Computed values

Q: What does DFT (r2SCAN) give for cubic Be13 Np1 in #226?
A: The volume per atom is 9.6 Å³/atom.

Task: estimate the DFT (r2SCAN) result for rhombohedral Cu1 Ir1 La1 Zn1 in #160.
Answer: 400–700 nm absorption cross section per volume of a sphere in water in the small-particle limit 15 μm²/μm³ and 700–1350 nm absorption cross section per volume of a sphere in water in the small-particle limit 5.6 μm²/μm³

Q: What does r2SCAN+rVV10 give for monoclinic Bi2 S4 Sn1 in #12?
A: The bulk modulus is 43 GPa.

Q: What does r2SCAN shifted to the HSE06 gap give for CsRb2KSb2O5 in Cm?
A: The refractive index in the long-wavelength limit is 1.78, the high-frequency dielectric constant ε∞ is 3.15, the real refractive index (589 nm) is 1.83, the long-wavelength birefringence is 0.069, the refractive-index anisotropy at 589 nm is 0.089 and the Abbe number is 19.

Task: estimate the HISS result for cubic BaTiO3 in #221.
Answer: computed Eg (direct) 4.040 eV
Experimentally, it has a band gap of 3.41 eV (thermal gap from high-temperature equilibrium conductivity (above 600 C), conductivity minimum vs PO2).

Q: What does r2SCAN+rVV10 give for B2 TbMg(100) on a tetragonal ZrO2(100) substrate?
A: The closest atomic contact across the interface is 2.26 Å and the interface dipole potential step ΔV is 0.616 eV.

Task: estimate the hybrid DFT (HSE06) result for Cs3ScNp2S6 in C2/m.
Answer: computed band gap Eg 1.41 eV

Q: What does DFT (r2SCAN) give for Y3Pd2PtIn3 in P-62m?
A: The color coordinate L* is 76, the CIE 1976 a* coordinate is 0.00, the b* coordinate in CIELAB colour space is 0.00 and the C* is 0.00.

Q: What does r2SCAN+rVV10 give for triclinic C14H18BrClN2 in #2?
A: The DOS effective mass md* of the conduction band is 12 m_e, the effective density of states in the conduction band at 300 K is 1.1e+21 cm⁻³, the energy difference between the first and second conduction bands is 0.08 eV, the hole density-of-states effective mass is 17 m_e, the effective density of states at the valence band edge at 300 K is 1.7e+21 cm⁻³ and the energy offset between the first and second valence bands is 0.00 eV.

Q: What does DFT (r2SCAN) give for Pt8Zn2Ge in C2/m?
A: The plasma frequency is 3.64 eV, the √⟨v_F²⟩ is 3.66 ×10⁵ m/s, the resistivity–mean free path product (ρλ) is 15.3 ×10⁻¹⁶ Ω m², the lowest plasma frequency ωp is 3.42 eV, the ωp,max is 3.83 eV and the resistivity × MFP along the best axis is 13.1 ×10⁻¹⁶ Ω m².

Q: What does DFT (r2SCAN) give for orthorhombic Ag1 Ca1 Ga2 in #62?
A: The number of electrons in occupied 4d states per Ag atom is 9.8, the Ag 4d-band center vs. EF (occupied states) is -5.02 eV, the number of electrons in occupied 4s states per Ga atom is 1.2, the Ga 4s-band center vs. EF (occupied states) is -6.30 eV, the number of electrons in occupied 4p states per Ga atom is 2.6 and the Ga 4p-band center vs. EF (occupied states) is -2.68 eV.

Q: What does DFT (r2SCAN) give for Ba6Mg7F26 in Immm?
A: The highest polar LO phonon frequency is 583 1/cm.